- Rb₂Se(111) deposited on CuInS₂(103), fit 2: r2SCAN+rVV10 with HSE06 band edges valence-band edge of Rb₂Se above that of CuInS₂ 0.162 eV, conduction-band edge of Rb₂Se above that of CuInS₂ 1.60 eV
- KAuO₂(011) deposited on CuBS₂(110): r2SCAN+rVV10 with HSE06 band edges valence-band edge of KAuO₂ above that of CuBS₂ -1.49 eV, conduction-band edge of KAuO₂ above that of CuBS₂ -1.32 eV